DFT results

compound; symmetry; functional; Sr-site bond length averaged over the 6 nearest neighbours [Å]
CaSr4Se3S2; Cm; r²SCAN; 3.075